First-principles data

With MACE-MPA-0 (machine-learned potential), we obtain for the (11-20) surface of Y2BiTe (R-3m) (4.4 Å film) a surface energy of 0.61 J/m².

With r2SCAN meta-GGA, we obtain for a (111) slab of scandium(III) hydride (ScH3) (Fm-3m) a surface energy of 0.47 J/m².

With MS1, we obtain for a (010) slab of SrLa7 (Immm) (11.4 Å film) (remark: doubtful: it includes the strain energy of another functional's geometry) a surface energy of 0.71 J/m².

With r2SCAN meta-GGA, we obtain for the (011) surface of SrMgCu10 (Pmmm) a surface energy of 1.26 J/m².

With r²SCAN+rVV10, we obtain for the (114) surface of SnTe3 (P4/mmm) a surface energy of 0.29 J/m².

With r2SCAN meta-GGA, we obtain for a (001) slab of ThCr2Si2-type SrCo2Si2 (terminated by half a plane of Sr, with Si beneath) a surface energy of 1.16 J/m².

Calculations on a (100) slab of Cr3Si-type Nb3Pt with r2SCAN meta-GGA yield a surface energy of 2.51 J/m².

Calculations on a (001) slab of BaSrTiSe4 (P21/m) (Ba-terminated, with Se beneath) with r²SCAN+rVV10 yield a surface energy of 0.52 J/m².

Calculations on a (001) slab of beryllium diphosphide (BeP2) (P41212) (BeP-terminated, with 2 P beneath) with r2SCAN meta-GGA yield a surface energy of 0.82 J/m².

Calculations on the (111) surface of Ni2CuSn (Fm-3m) (ending in half a plane of Cu over Ni) with r2SCAN meta-GGA yield a surface energy of 1.65 J/m².

Calculations on a (100) slab of PtAsSe (P213) with r²SCAN+rVV10 yield a surface energy of 0.61 J/m².

Calculations on a (21-31) slab of ZrNiAl-type TbPdAl with r2SCAN meta-GGA yield a surface energy of 1.41 J/m².